When orthorhombic FeCoNiPt (space group No. 44) is calculated with DFT-PBEsol, the volume of the unit cell (Z = 4) is 190.5 Å³.

We ran DFT-r2SCAN on orthorhombic Gd3GaO (space group No. 62) and found that its unit cell volume is 437.6 Å³, its number of formula units Z is 4 and its volume per atom is 21.88 Å³.

When monoclinic CuNi40IrTe32 (space group No. 6) is calculated with DFT-r2SCAN, the unit-cell volume is 1397 Å³ and the number of atoms in the cell is 74.

When CuAu-ordered GaSb0.5As0.5 is calculated with DFT (LDA), the cell volume V (4 atoms) is 99.65 Å³ and the volume per atom is 24.91 Å³.

We ran SevenNet-l3i5 (machine-learned potential) on PdIr3GeSi3 (space group Pm) and found that its unit cell volume is 119.7 Å³ and its number of formula units Z is 1.

When orthorhombic SrCu2O3 (space group No. 65) is calculated with r2SCAN+U+rVV10, the cell volume V is 156.2 Å³, the number of formula units Z is 2 and the volume per atom is 13.02 Å³.

When rhombohedral YSc2AlN4 (space group No. 166) is calculated with PET-OMat-S (machine-learned potential), the unit cell volume (hexagonal axes, 24 atoms) is 276.9 Å³ and the volume per atom is 11.54 Å³.

When rhombohedral ZnGeS3 (space group No. 148) is calculated with MACE-MPA-0 (machine-learned potential), the unit-cell volume (hexagonal axes, 30 atoms) is 639.9 Å³.

When tetragonal NbBO4 (space group No. 141) is calculated with DFT-HSE06, the volume of the conventional unit cell is 210.5 Å³, the number of formula units Z is 4 and the volume per atom is 8.770 Å³.

We ran DFT-PBEsol on monoclinic FeCoPt4Ni3 (space group No. 8) and found that its cell volume (Z = 2) is 229.2 Å³ and its volume per atom is 12.73 Å³.

When hexagonal BaAuSb (space group No. 194) is calculated with DFT-PBEsol, the conventional cell volume is 180.2 Å³, the number of atoms in the cell is 6 and the volume per atom is 30.03 Å³.

We ran DFT-HSE06 on monoclinic La2AgP2O (space group No. 12) and found that its volume of the unit cell (Z = 4) is 505.6 Å³.

We ran DFT-r2SCAN on rhombohedral YbSiF6 (space group No. 166) and found that its unit cell volume (hexagonal axes, Z = 3) is 263.0 Å³.

We ran DFT-r2SCAN on orthorhombic CaSc3O2N2 (space group No. 65) and found that its unit-cell volume (16 atoms) is 187.8 Å³.

When C17H14AuClN2 (space group P-1) is calculated with r2SCAN+rVV10, the volume of the unit cell (70 atoms) is 727.3 Å³.

When tetragonal Mg4ScZn5 (space group No. 123) is calculated with DFT-r2SCAN, the volume of the conventional unit cell is 175.1 Å³ and the number of atoms in the cell is 10.

We ran DFT-r2SCAN on GaAl3P3Sb (space group Pmm2) and found that its unit cell volume is 179.8 Å³, its number of formula units Z is 1 and its volume per atom is 22.47 Å³.

When 1T-germanium disulphide (space group No. 164) is calculated with r2SCAN+D4, the volume of the unit cell (Z = 1) is 59.76 Å³.

When triclinic Mg2Zn2SiN4 (space group No. 2) is calculated with DFT-r2SCAN, the unit cell volume is 402.8 Å³ and the number of formula units Z is 4.

When orthorhombic TaMo (space group No. 65) is calculated with DFT (LDA), the volume of the conventional unit cell is 64.27 Å³ and the number of atoms in the cell is 4.

We ran DFT-PBEsol on cubic ScNiSn (space group No. 216) and found that its unit cell volume is 225.8 Å³, its number of formula units Z is 4 and its volume per atom is 18.81 Å³.

We ran r2SCAN+rVV10 on Mn4SiTe2 (space group I4/mmm) and found that its volume of the conventional unit cell is 323.1 Å³ and its number of atoms in the cell is 14.

When InAlSe2 (space group R3m) is calculated with PET-OMAD-S (machine-learned potential), the cell volume (hexagonal axes) is 270.2 Å³ and the number of formula units Z is 3.

We ran DFT-r2SCAN on monoclinic SrZn2(AsO4)2 (space group No. 14) and found that its unit cell volume (52 atoms) is 777.4 Å³.

When LuOBiS2 (space group P4/nmm) is calculated with r2SCAN+D3(BJ), the volume of the conventional unit cell is 207.5 Å³, the number of atoms in the cell is 10 and the volume per atom is 20.75 Å³.

When tetragonal yttrium chromate(V) (YCrO4) (space group No. 141) is calculated with PBE+U, the cell volume V is 323.8 Å³ and the number of atoms in the cell is 24.

We ran DFT-PBE on Er2Fe3Al9 (space group Cmcm) and found that its unit cell volume is 890.4 Å³ and its number of atoms in the cell is 56.

We ran r2SCAN+rVV10 on orthorhombic K2PdSb2 (space group No. 63) and found that its unit cell volume is 640.2 Å³, its number of formula units Z is 4 and its volume per atom is 32.01 Å³.

When rhombohedral Co5In2Ni (space group No. 160) is calculated with PET-OMat-S (machine-learned potential), the unit cell volume (hexagonal axes) is 330.5 Å³ and the number of atoms in the cell is 24.

We ran DFT-r2SCAN on CoPt2NiSi2 (space group R3m) and found that its unit-cell volume (hexagonal axes, Z = 3) is 256.3 Å³.

We ran HISS on Nb4Au3 (space group P6/mmm) and found that its volume of the conventional unit cell (Z = 1) is 123.5 Å³.

We ran SevenNet-0 (machine-learned potential) on monoclinic Y4ScGa3C4O4 (space group No. 6) and found that its unit cell volume is 228.2 Å³, its number of atoms in the cell is 16 and its volume per atom is 14.26 Å³.